Calculated properties

Formula, Symmetry, System, Method, Remark, Result, measured
cubic LaPd3S4(110) slab, "Pm-3n, cubic", "outermost layer Pd, subsurface PdS2", r²SCAN, -, work function 5.0 eV, -
RbBrF6, R-3m, electrons, r2SCAN with spin–orbit coupling, "The electrons are so heavy that they may hop rather than move in bands, which the calculation assumes", absolute Seebeck coefficient S(T = 600 K) at doping level N = 1e+18 cm⁻³ -818 μV/K; absolute Seebeck coefficient S(T = 600 K) at doping level N = 1e+19 cm⁻³ -619 μV/K; absolute Seebeck coefficient S(T = 600 K) at doping level N = 1e+20 cm⁻³ -421 μV/K; absolute Seebeck coefficient S(T = 600 K) at doping level N = 1e+21 cm⁻³ -220 μV/K, -
orthorhombic Ca3In2As4, "Pnnm, orthorhombic", "As-on-In antisite defect, under the most favorable growth conditions for the defect", r2SCAN+rVV10 with HSE06 band edges, further charges may be stable, defect formation energy E^f for a mid-gap Fermi level 1.09 eV, -
tetragonal YMg2ZrAu4, "P4/mmm, tetragonal", -, r²SCAN, -, phonon energy ħω below which 50% of the resistivity ρ(77 K) arises 5.3 meV, -
orthorhombic ZnGeAsP, "I2_12_12_1, orthorhombic", electrons, r2SCAN with spin–orbit coupling, -, largest ratio of power factor to scattering time at 300 K with a thermopower of at least 100 μV/K in magnitude 19 ×10¹⁰ W/(m K² s), -
orthorhombic AlHSe, "Pnnm, orthorhombic", -, r2SCAN+rVV10, -, zz component of the Al electric-field-gradient tensor in its principal axis system -4.62 ×10²¹ V/m²; Al quadrupolar asymmetry parameter ηQ 0.02; magnitude of the Al quadrupole coupling constant 16.4 MHz; highest zero-field quadrupole resonance frequency of the Al nuclei 4.92 MHz; zz component of the H electric-field-gradient tensor in its principal axis system 1.04 ×10²¹ V/m²; H quadrupolar asymmetry parameter ηQ 0.04, -
tetragonal KAlF4, "P4/mbm, tetragonal", -, r²SCAN, -, electron effective mass 0.55 m_e, -
CaSc2ZrO6, R3, -, r²SCAN, -, stiffness matrix element C11 299 GPa; stiffness matrix element C12 145 GPa; stiffness matrix element C13 97.1 GPa; stiffness matrix element C33 220 GPa; stiffness matrix element C44 74.3 GPa; stiffness matrix element C14 10.0 GPa, -
orthorhombic TiPtZn, "Cmcm, orthorhombic", -, r²SCAN, -, B0 173 GPa, -
tetragonal BaSr2SbN, "P4/mmm, tetragonal", -, r2SCAN+rVV10, -, interband threshold energy Eib 1.10 eV; solar absorptance of an opaque sample 71 %; T_lum (film thickness 10 nm) 52 %; bandwidth of hyperbolic dispersion 0.00 eV; average interband contribution to Im(ε) in the 800–2500 nm range 1.2, -
tetragonal Sc5RuAl4, "P4/mmm, tetragonal", -, r²SCAN, -, interband imaginary permittivity ε″ at 3 eV 17; interband imaginary permittivity ε″ at 5 eV 6.9, -
triclinic ZnTiO3, "P-1, triclinic", -, r²SCAN, -, energy offset between the first and second valence bands 0.01 eV, -
SrAgAs, P63/mmc, -, r²SCAN, -, zz component of the As electric-field-gradient tensor in its principal axis system -8.87 ×10²¹ V/m²; As quadrupolar asymmetry parameter ηQ 0.00; magnitude of the As quadrupole coupling constant 66.7 MHz; highest zero-field quadrupole resonance frequency of the As nuclei 33.4 MHz, -
tetragonal Cr4AsP, "P4/mmm, tetragonal", "m/n superlattice, m = 1, n = 1", r²SCAN, not the ground state; doubtful, V/N 16 A^3/atom, -
orthorhombic Lu2S2Se, "Immm, orthorhombic", -, rev-vdW-DF2, -, electron effective mass 0.36 m_e, -
a-Al2HfO5, -, "Mg dopant on a Hf site, averaged over sites", HSE, this method failed its lab check; a learned potential made the glass, acceptor level (1−/0) above Ev 1.90 eV; acceptor level (1−/0) below Ec 3.83 eV; double acceptor level (2−/1−) above Ev 1.50 eV; double acceptor level (2−/1−) below Ec 4.23 eV; transition level (2−/0) above Ev 1.70 eV; transition level (2−/0) below Ec 4.03 eV, -
Ho4Co3Ga16, P4/mmm, -, r²SCAN, -, reflectance dip wavelength 570 nm; reflectivity at the dip 57 %, -
tetragonal Mg3NiPd12, "P4/mmm, tetragonal", -, r2SCAN with spin–orbit coupling, -, anisotropy constant K 0.12 MJ/m³; magnetic anisotropy ΔE 0.18 meV per magnetic atom; spin part of the magnetisation 0.10 T, -
F-43m beryllium telluride (110)/Fd-3m silicon (110), -, -, r2SCAN+rVV10 with HSE06 band edges, -, valence band offset (BeTe relative to Si) -0.332 eV; conduction band offset (BeTe relative to Si) 0.936 eV, -
hexagonal HfFeC, "P-62m, hexagonal", -, r²SCAN, -, zz component of the Hf electric-field-gradient tensor in its principal axis system -2.33 ×10²¹ V/m²; Hf quadrupolar asymmetry parameter ηQ 0.47; magnitude of the Hf quadrupole coupling constant 190 MHz; highest zero-field quadrupole resonance frequency of the Hf nuclei 39.8 MHz; zz component of the Fe electric-field-gradient tensor in its principal axis system -2.99 ×10²¹ V/m²; Fe quadrupolar asymmetry parameter ηQ 0.34, -
cubic HgTe, "F-43m, cubic", -, optB88-vdW, -, C33 44.3 GPa; C44 17.1 GPa; C66 17.1 GPa, "C44 = 20.4 GPa (single crystal, 290 K)"
Tl2ScTiTe4, P2/m, -, r²SCAN, -, ρ_calc 6.74 g cm⁻³; energy above the convex hull of competing phases 26 meV atom⁻¹; E_coh per atom 3.60 eV atom⁻¹; electronic DOS g(EF) 0.15 per eV per atom, -
hexagonal Sc2O3, "P6_3/mmc, hexagonal", fixed Ga2O3 cell, GGA-PBEsol, -, average nearest-neighbour interatomic distance 1.946 Å; mean first-shell distance at the Sc site 1.986 Å, -
AuBiTe, C2/c, +1.6% biaxial strain in the (001) plane, PBEsol0, -, V/N 29 A^3/atom, -
tetragonal Ac3V2N6, "I4/mmm, tetragonal", -, r²SCAN, -, real part of the dielectric function at 633 nm 9.6; imaginary permittivity ε″ at 633 nm 7.9, -
monoclinic TiSi2O6, "C2, monoclinic", -, DFT-LDA, -, V/N 13 A^3/atom, -
tetragonal Ba3TiSe5, "I4/mcm, tetragonal", -, DFT-LDA, -, calculated direct band gap 0.978 eV, -
rhombohedral Rh3Pd2, "R-3m, rhombohedral", -, SevenNet-l3i5 (machine-learned potential), -, V/N 15 A^3/atom, -
NaCl-type InSe, -, "(001) biaxial strain, ε = +1.5%", GGA-PBEsol, -, lowest zone-center optical phonon frequency (negative if imaginary) 80.52 cm^-1, -
RbK3Na2Al2H12, P4/nmm, -, r²SCAN, -, V/N 13 A^3/atom, -
hexagonal Hf3Zr3NiSn2, "P-62m, hexagonal", -, r²SCAN, -, zz component of the Hf electric-field-gradient tensor in its principal axis system -7.01 ×10²¹ V/m²; Hf quadrupolar asymmetry parameter ηQ 0.51; magnitude of the Hf quadrupole coupling constant 571 MHz; highest zero-field quadrupole resonance frequency of the Hf nuclei 119 MHz; zz component of the Zr electric-field-gradient tensor in its principal axis system 6.13 ×10²¹ V/m²; Zr quadrupolar asymmetry parameter ηQ 0.52, -
monoclinic FrNb(AsO4)2, "C2/m, monoclinic", -, r²SCAN, -, 2p orbital population per O atom (occupied states) 4.9; VBM-referenced center of mass of the occupied O 2p partial DOS -2.23 eV, -